crystal; space group; system; functional; remark; result
CsUV3O11; P21/c; -; r2SCAN+SOC; -; "VB spin splitting 0.00 meV; valence-band spin-splitting coefficient α 0.00 eV Å; conduction-electron spin splitting 0.00 meV; k-linear conduction-band spin-splitting coefficient 0.00 eV Å"
NaLiTlMgSbSe4; R3m; -; r2SCAN+rVV10; -; heat of formation -0.94 eV/atom
β-Ga2O3; -; interstitial Sn diffusion, charge state +2; RPA+ on HSE06's orbitals; this method missed its lab check; energy barrier to migration along [0 1 0] 1.13 eV
LiLa2MoO6; P21/c; -; hybrid DFT (HSE06); -; "calculated E_g (direct) 1.64 eV; crystal density 6.29 g/cm³; ΔE vs. competing phases 28 meV atom⁻¹"